Calculated properties

Within r2SCAN, harmonic, NbNiSi (Pnma) (element: Ni) is found to have a high-to-low edge ratio of the lowest-lying vibrational band gap at the r2SCAN level (1 if no gap opens) of 1.42, a zero-point energy EZP from r2SCAN phonons of 46.5 meV per atom, a S_vib(298 K, r2SCAN) of 73.2 J/(mol K), a centroid of the Ni-projected phonon DOS calculated with r2SCAN of 204 1/cm, a mean force constant of Ni (r2SCAN) of 162 N/m and a square root of the one-axis MSD of nickel atoms at 0 K calculated with the r²SCAN functional of 0.0399 Å.

La2ScIn (I4/mmm, #139) was studied in DFT-r2SCAN, where its E above hull equals 79 meV per atom, its cohesion energy equals 3.88 eV atom⁻¹, its density of states at the Fermi energy equals 0.98 per eV per atom, its bare linear specific-heat coefficient γb equals 9.20 mJ/(mol K²) and its crystal density equals 6.15 g cm⁻³.

Within DFT-r2SCAN, La2YAg6 (P6/mmm, #191) is found to have an E above hull of 35 meV per atom, a cohesion energy of 3.51 eV atom⁻¹, a density of states at the Fermi energy of 0.76 per eV per atom, a bare linear specific-heat coefficient γb of 16.02 mJ/(mol K²) and a crystal density of 7.88 g cm⁻³.

Sc9Mo11Ge4Si12 (Pm) (element: Ge) was studied in a learned potential, harmonic, on a structure that the potential relaxed and DFT didn't, where its upper-to-lower edge frequency ratio of the lowest phonon band gap (machine-learning potential, 1 if no gap) equals 1.03, its vibrational zero-point energy calculated with a machine learning force field equals 47.2 meV per atom, its vibrational entropy at 298 K from a machine-learning potential equals 846 J/(mol K), its average vibrational frequency of Ge from a machine-learning potential equals 207 1/cm and its 1D u_rms (Ge, 298 K, ML potential) equals 0.062 Å.

Co7Ni2 (P-31m, #162) was studied in PBEsol+DMFT, where its γel equals 151.20 mJ/(mol K²).

Sc5RuIn4 (P4/mmm) was studied in DFT-r2SCAN, where its E above hull equals 8 meV per atom, its cohesion energy equals 4.19 eV atom⁻¹, its density of states at the Fermi energy equals 0.53 per eV per atom, its bare linear specific-heat coefficient γb equals 12.4 mJ/(mol K²) and its crystal density equals 6.15 g cm⁻³.

Within PBEsol+DMFT, the (10-11) surface of NbMo6 (R-3m) (7.6 Å film) is found to have a γel of 19.985 mJ/(mol K²).

Li2WO3(TeO3) (P21/c, #14) was studied in DFT-r2SCAN, where its entropy of lattice vibrations at 50 K equals 16 J/(mol K), its entropy of lattice vibrations at 100 K equals 52 J/(mol K), its entropy of lattice vibrations at 200 K equals 129 J/(mol K), its entropy of lattice vibrations at 298 K equals 196 J/(mol K), its entropy of lattice vibrations at 600 K equals 343 J/(mol K) and its entropy of lattice vibrations at 1000 K equals 463 J/(mol K).

AgNiF3 (Cmcm, #63) was studied in r2SCAN+U, where its CV,m at 50 K equals 27.0 J/(mol K), its CV,m at 100 K equals 60.0 J/(mol K), its CV,m at 200 K equals 96.5 J/(mol K), its CV,m at 298 K equals 110.0 J/(mol K), its CV,m at 600 K equals 120.5 J/(mol K) and its CV,m at 1000 K equals 123.0 J/(mol K).

Within DFT-r2SCAN, Ti6Fe7Al16 (Fm-3m, #225) is found to have an E above hull of 51 meV per atom, a cohesion energy of 4.41 eV atom⁻¹, a density of states at the Fermi energy of 0.46 per eV per atom, a bare linear specific-heat coefficient γb of 31.6 mJ/(mol K²) and a crystal density of 4.42 g cm⁻³.

Within PBEsol+DMFT, HfTiZrSn (P4mm, #99) (same cell size and shape as HfTiNbSn) is found to have a γel of 12.636 mJ/(mol K²).

CsSeCN (Pnma, #62) was studied in r2SCAN+rVV10, where its entropy of lattice vibrations at 50 K equals 35.6 J/(mol K), its entropy of lattice vibrations at 100 K equals 72.8 J/(mol K), its entropy of lattice vibrations at 200 K equals 119.2 J/(mol K), its entropy of lattice vibrations at 298 K equals 150.4 J/(mol K), its entropy of lattice vibrations at 600 K equals 210.4 J/(mol K) and its entropy of lattice vibrations at 1000 K equals 257.6 J/(mol K).

TiNi3 (R-3m) was studied in PBEsol+DMFT at 600 K with a fixed double counting, where its magnetic-ion character at the poorer band edge in DMFT, set to 0 if gapless or if a wide band determines the gap equals 0.00 % and its electronic heat capacity coefficient by DMFT equals 4 mJ/(mol K²).

Within r2SCAN+rVV10, LaInSb2 (P4/mmm, #123) is found to have an E above hull of 139 meV per atom, a cohesion energy of 3.84 eV atom⁻¹, a density of states at the Fermi energy of 0.51 per eV per atom, a bare linear specific-heat coefficient γb of 4.80 mJ/(mol K²), a crystal density of 7.48 g cm⁻³ and a heat of formation with spin-orbit effects included of -0.725 eV atom⁻¹.

Within DFT-r2SCAN, C14 Laves phase KNa2 is found to have an E above hull of 0.0 meV per atom, a cohesion energy of 1.00 eV atom⁻¹, a density of states at the Fermi energy of 0.56 per eV per atom, a bare linear specific-heat coefficient γb of 3.96 mJ/(mol K²) and a crystal density of 0.95 g cm⁻³.

As measured, ScSi (Cmcm) has a density of 3.363 g/cm³ (X-ray). CrB-type ScSi (Cmcm, #63) was studied in DFT-r2SCAN, where its E above hull equals 0.0 meV per atom, its cohesion energy equals 5.22 eV atom⁻¹, its density of states at the Fermi energy equals 0.49 per eV per atom, its bare linear specific-heat coefficient γb equals 2.28 mJ/(mol K²) and its crystal density equals 3.35 g cm⁻³.

Within DFT-r2SCAN, CaAu3Al7 (R-3c) is found to have an E above hull of 13 meV per atom, a cohesion energy of 3.90 eV atom⁻¹, a density of states at the Fermi energy of 0.41 per eV per atom, a bare linear specific-heat coefficient γb of 10.7 mJ/(mol K²), a crystal density of 6.86 g cm⁻³ and a heat of formation with spin-orbit effects included of -0.530 eV atom⁻¹.

As measured, LaCu5 (P6/mmm) has a Sommerfeld coefficient of 14.4 mJ/(mol K²) (Haucke compound, polycrystal, low-temperature calorimetry). CaCu5-type LaCu5 (P6/mmm) was studied in DFT-r2SCAN, where its SC gap equals 0.12 meV, its London magnetic penetration depth equals 47 nm, its superconducting coherence length equals 580 nm, its Sommerfeld constant γ including the electron-phonon factor (1 + λ) equals 13 mJ/(K² mol of formula units), its N_↑(EF) + N_↓(EF) equals 0.62 per eV per atom and its plasma frequency equals 5.1 eV.

Ti3V3Pd2 (Pmm2, #25) was studied in DFT-r2SCAN, where its E above hull equals 65 meV per atom, its cohesion energy equals 4.79 eV atom⁻¹, its density of states at the Fermi energy equals 0.68 per eV per atom, its bare linear specific-heat coefficient γb equals 12.80 mJ/(mol K²) and its crystal density equals 7.10 g cm⁻³.

Within DFT-r2SCAN, Hf2IrB2 (P4/mbm, #127) is found to have an E above hull of 74 meV per atom, a cohesion energy of 7.43 eV atom⁻¹, a density of states at the Fermi energy of 0.34 per eV per atom, a bare linear specific-heat coefficient γb of 4.05 mJ/(mol K²), a crystal density of 14.77 g cm⁻³ and a heat of formation with spin-orbit effects included of -0.996 eV atom⁻¹.

Ba4Mg3Ga (P4/mmm, #123) was studied in DFT-r2SCAN, where its E above hull equals 57 meV per atom, its cohesion energy equals 2.14 eV atom⁻¹, its density of states at the Fermi energy equals 0.78 per eV per atom, its bare linear specific-heat coefficient γb equals 14.64 mJ/(mol K²) and its crystal density equals 3.63 g cm⁻³.

LuNiSiN (P4/nmm) was studied in DFT-PBEsol, where its softest optical mode frequency at q = 0 (negative if unstable) equals 99.17 1/cm, its αV/3 (300 K) equals 8.842 ppm/°C, its macroscopic Grüneisen parameter at room temperature equals 1.643, its Cp at room temperature equals 84.04 J/(mol K) and its entropy (298.15 K) equals 95.20 J/(mol K).

Within DFT-r2SCAN, ScNi5 (P6/mmm, #191) is found to have an entropy of lattice vibrations at 50 K of 12.0 J/(mol K), an entropy of lattice vibrations at 100 K of 50.4 J/(mol K), an entropy of lattice vibrations at 200 K of 123.6 J/(mol K), an entropy of lattice vibrations at 298 K of 176.4 J/(mol K), an entropy of lattice vibrations at 600 K of 276.0 J/(mol K) and an entropy of lattice vibrations at 1000 K of 351.6 J/(mol K).

Ru4Ir3RhCo2 (C2, #5) was studied in PBEsol+DMFT, where its γel equals 35.08 mJ/(mol K²).

Within DFT-r2SCAN, Cu3InS4 (Pmn21, #31) is found to have an E above hull of 11 meV per atom, a cohesion energy of 3.70 eV atom⁻¹, a density of states at the Fermi energy of 0.61 per eV per atom, a bare linear specific-heat coefficient γb of 11.44 mJ/(mol K²) and a crystal density of 4.71 g cm⁻³.

Within r2SCAN+rVV10, Ba3BAsS7 (Pnma, #62) is found to have an entropy of lattice vibrations at 50 K of 61 J/(mol K), an entropy of lattice vibrations at 100 K of 157 J/(mol K), an entropy of lattice vibrations at 200 K of 302 J/(mol K), an entropy of lattice vibrations at 298 K of 403 J/(mol K), an entropy of lattice vibrations at 600 K of 596 J/(mol K) and an entropy of lattice vibrations at 1000 K of 746 J/(mol K).

CdI2-type VTe2 (+0.5% [0001] uniaxial strain) was studied in PBEsol+DMFT, where its γel equals 15.348 mJ/(mol K²).

Within DFT-r2SCAN, Li3Y(BO3)2 (P21/c, #14) is found to have an entropy of lattice vibrations at 50 K of 6 J/(mol K), an entropy of lattice vibrations at 100 K of 31 J/(mol K), an entropy of lattice vibrations at 200 K of 102 J/(mol K), an entropy of lattice vibrations at 298 K of 168 J/(mol K), an entropy of lattice vibrations at 600 K of 326 J/(mol K) and an entropy of lattice vibrations at 1000 K of 464 J/(mol K).

YInN2 (I41/amd, #141) was studied in DFT-r2SCAN, where its softest optical mode frequency at q = 0 (negative if unstable) equals 120.2 1/cm, its αV/3 (300 K) equals 9.564 ppm/°C, its linear thermal expansivity normal to the c-axis at room temperature equals 11.12 ppm/°C, its αc at room temperature equals 6.449 ppm/°C, its macroscopic Grüneisen parameter at room temperature equals 1.937 and its Cp at room temperature equals 84.64 J/(mol K).

Within DFT-PBEsol, PdAg (Pm-3m) is found to have an αV/3 (300 K) of 13.38 ppm/°C, a macroscopic Grüneisen parameter at room temperature of 2.366, a Cp at room temperature of 50.16 J/(mol K) and an entropy (298.15 K) of 78.80 J/(mol K).

Within DFT-r2SCAN, ε-TaN (P-62m, #189) is found to have a specific heat capacity at room temperature of 0.186 J/g·K and an electronic specific heat Cel of 0.2 J/(mol K).

Pd6AuBi2 (C2/m, #12) was studied in DFT-r2SCAN, where its E above hull equals 22 meV per atom, its cohesion energy equals 3.83 eV atom⁻¹, its density of states at the Fermi energy equals 0.37 per eV per atom, its bare linear specific-heat coefficient γb equals 7.92 mJ/(mol K²), its crystal density equals 13.24 g cm⁻³ and its heat of formation with spin-orbit effects included equals -0.151 eV atom⁻¹.